Simulation summary

With PBEsol+DMFT, we obtain for a 2D slab of NbZrSe4 (space group P2/m, No. 10) (1 monolayer) a largest lasting moment of a d shell in the paramagnet of 0.216 μB, a largest instantaneous moment of a d shell of 1.704 μB and a mass enhancement of the quasiparticles of 1.122.
Calculations on Co3LiC (space group Pm-3m, No. 221) with PBEsol+DMFT yield a largest lasting moment of a d shell in the paramagnet of 0.564 μB, a largest instantaneous moment of a d shell of 1.499 μB and a mass enhancement of the quasiparticles of 2.396.
Calculations on TiFe2In (space group P4/mmm) with PBEsol+DMFT yield a largest lasting moment of a d shell in the paramagnet of 0.546 μB, a largest instantaneous moment of a d shell of 1.796 μB and a mass enhancement of the quasiparticles of 1.684.
With PBEsol+DMFT, we obtain for Ni2CuSe6 (space group C2/m) a largest lasting moment of a d shell in the paramagnet of 0.057 μB, a largest instantaneous moment of a d shell of 1.079 μB and a mass enhancement of the quasiparticles of 1.089.
With PBEsol+DMFT, we obtain for InCo7 (space group Fm-3m, No. 225) (at 7.5 gigapascals) a largest lasting moment of a d shell in the paramagnet of 0.715 μB, a largest instantaneous moment of a d shell of 1.634 μB and a mass enhancement of the quasiparticles of 2.092.
With PBEsol+DMFT, we obtain for Ta2MnRu (space group Fm-3m) a largest lasting moment of a d shell in the paramagnet of 0.498 μB, a largest instantaneous moment of a d shell of 1.883 μB and a mass enhancement of the quasiparticles of 1.285.
With PBEsol+DMFT, we obtain for Ni2MnRhSe8 (space group C2/m, No. 12) (at 1 gigapascals) (remark: not the ground state) a largest lasting moment of a d shell in the paramagnet of 3.156 μB and a largest instantaneous moment of a d shell of 3.398 μB.
With PBEsol+DMFT, we obtain for Ni2In-type GaPtMn a largest lasting moment of a d shell in the paramagnet of 3.729 μB and a largest instantaneous moment of a d shell of 3.850 μB.
Calculations on CuIr8 (space group I4/mmm, No. 139) with PBEsol+DMFT yield a largest lasting moment of a d shell in the paramagnet of 0.015 μB, a largest instantaneous moment of a d shell of 0.408 μB and a mass enhancement of the quasiparticles of 1.001.
Calculations on Pd2Co2Sr3BaN2 (space group Fmmm, No. 69) (+1% (010) biaxial strain, out-of-plane dimension fixed) with PBEsol+DMFT yield a largest lasting moment of a d shell in the paramagnet of 1.678 μB and a largest instantaneous moment of a d shell of 2.017 μB.
Calculations on RuRbO3 (space group R-3m, No. 166) with PBEsol+DMFT yield a largest lasting moment of a d shell in the paramagnet of 0.272 μB, a largest instantaneous moment of a d shell of 1.618 μB and a mass enhancement of the quasiparticles of 1.260.
With PBEsol+DMFT, we obtain for CuCo5 (space group Pm, No. 6) a largest lasting moment of a d shell in the paramagnet of 0.957 μB, a largest instantaneous moment of a d shell of 1.645 μB and a mass enhancement of the quasiparticles of 2.396.
Calculations on MnCo7 (space group Fm-3m) (at 6 GPa) with PBEsol+DMFT yield a largest lasting moment of a d shell in the paramagnet of 1.945 μB, a largest instantaneous moment of a d shell of 2.682 μB and a mass enhancement of the quasiparticles of 2.228.
Calculations on AlRhCo (space group F-43m, No. 216) with PBEsol+DMFT yield a largest lasting moment of a d shell in the paramagnet of 1.650 μB, a largest instantaneous moment of a d shell of 1.911 μB and a mass enhancement of the quasiparticles of 5.944.
Calculations on Al4NiCuRh6 (space group I4/mmm, No. 139) ((001) in-plane biaxial strain of -2.4%) with PBEsol+DMFT yield a largest lasting moment of a d shell in the paramagnet of 0.727 μB and a largest instantaneous moment of a d shell of 1.147 μB.
With PBEsol+DMFT, we obtain for Ru2SrBaO6 (space group Imm2, No. 44) a largest lasting moment of a d shell in the paramagnet of 1.153 μB, a largest instantaneous moment of a d shell of 1.827 μB and a mass enhancement of the quasiparticles of 2.424.
With PBEsol+DMFT, we obtain for AuNbHf (space group P4/nmm, No. 129) a largest lasting moment of a d shell in the paramagnet of 0.114 μB, a largest instantaneous moment of a d shell of 1.740 μB and a mass enhancement of the quasiparticles of 1.060.
Calculations on W2IrNi (space group Pmm2) with PBEsol+DMFT yield a largest lasting moment of a d shell in the paramagnet of 0.077 μB, a largest instantaneous moment of a d shell of 1.061 μB and a mass enhancement of the quasiparticles of 1.111.
With PBEsol+DMFT, we obtain for CrHf2N3 (space group P-3m1, No. 164) a largest lasting moment of a d shell in the paramagnet of 2.056 μB and a largest instantaneous moment of a d shell of 2.517 μB.
Calculations on C4Cl3CoO4Si (space group R3, No. 146) with PBEsol+DMFT yield a largest lasting moment of a d shell in the paramagnet of 0.026 μB and a largest instantaneous moment of a d shell of 1.282 μB.
With PBEsol+DMFT, we obtain for a neutral B interstitial in HfCoAl2 (space group P4/mmm) (32-atom cell) a largest lasting moment of a d shell in the paramagnet of 0.291 μB and a largest instantaneous moment of a d shell of 1.344 μB.
Calculations on Ga2Co4TaMg (space group P4/mmm, No. 123) (uniaxial [110] strain of +0.75%) with PBEsol+DMFT yield a largest lasting moment of a d shell in the paramagnet of 0.292 μB, a largest instantaneous moment of a d shell of 1.400 μB and a mass enhancement of the quasiparticles of 1.579.
Calculations on Mg7TiH16 (space group Fm-3m) with PBEsol+DMFT yield a largest lasting moment of a d shell in the paramagnet of 1.507 μB and a largest instantaneous moment of a d shell of 2.049 μB.
With PBEsol+DMFT, we obtain for V2PtS2Se4 (space group C2/m, No. 12) a largest lasting moment of a d shell in the paramagnet of 0.036 μB, a largest instantaneous moment of a d shell of 1.792 μB and a mass enhancement of the quasiparticles of 1.095.
With PBEsol+DMFT, we obtain for F substituting for C in Nb2GaC MAX phase (space group P63/mmc) (1 in 8) a largest lasting moment of a d shell in the paramagnet of 0.101 μB and a largest instantaneous moment of a d shell of 1.703 μB.
With PBEsol+DMFT, we obtain for Ni2B (space group I4/mcm, No. 140) a largest lasting moment of a d shell in the paramagnet of 0.079 μB, a largest instantaneous moment of a d shell of 1.040 μB and a mass enhancement of the quasiparticles of 1.359.
With PBEsol+DMFT, we obtain for W7FeB4 (space group Imma, No. 74) (middle dopant pair) a largest lasting moment of a d shell in the paramagnet of 0.914 μB and a largest instantaneous moment of a d shell of 1.992 μB.
Calculations on MnIr (space group P4/mmm, No. 123) (sheared by +3.6% between the [110] and [001] axes) with PBEsol+DMFT yield a largest lasting moment of a d shell in the paramagnet of 1.783 μB, a largest instantaneous moment of a d shell of 2.637 μB and a mass enhancement of the quasiparticles of 3.503.
With PBEsol+DMFT, we obtain for InFe4Ti (space group F-43m, No. 216) (+2.4% (111) biaxial strain, out-of-plane dimension fixed) a largest lasting moment of a d shell in the paramagnet of 1.252 μB, a largest instantaneous moment of a d shell of 2.114 μB and a mass enhancement of the quasiparticles of 2.848.
Calculations on Ag6MnTi (space group P4/mmm, No. 123) (lattice fixed to that of TiMnPd6) with PBEsol+DMFT yield a largest lasting moment of a d shell in the paramagnet of 3.729 μB and a largest instantaneous moment of a d shell of 3.794 μB.
Calculations on MnCaSe2O8 (space group C2/m, No. 12) with PBEsol+DMFT yield a largest lasting moment of a d shell in the paramagnet of 4.852 μB and a largest instantaneous moment of a d shell of 4.867 μB.